{"formula": "Th2Cu3K3S7", "sg": "Cmcm, no. 63", "xc": "r2SCAN+D4", "unit-cell volume (60 atoms) [Å³]": 1394, "volume per atom [Å³]": 23.24}
{"formula": "Pt3MoMg2", "sg": "P4/mmm, no. 123", "xc": "mBEEF", "unit-cell volume (6 atoms) [Å³]": 89.66}
{"formula": "InPd2Y2", "sg": "P4/mbm, no. 127", "xc": "r2SCAN", "unit-cell volume (10 atoms) [Å³]": 219.8, "volume per atom [Å³]": 21.98}
{"formula": "Y4MgAl2", "sg": "R-3m", "xc": "r2SCAN", "unit-cell volume (hexagonal axes, Z = 3) [Å³]": 566.8}